| Formula | Space group | Functional | Energy above hull (E_hull) [meV/atom] | Energy of cohesion [eV per atom] | DOS at EF [per eV per atom] | Bare electronic specific heat coefficient γ [mJ/(mol K²)] | D_calc [g/cm³] | Formation energy per atom including spin-orbit coupling [eV per atom] |
|---|---|---|---|---|---|---|---|---|
| CoSn8 | P-62m | r2SCAN | 177 | 3.25 | 0.53 | 11.25 | 7.38 | 0.182 |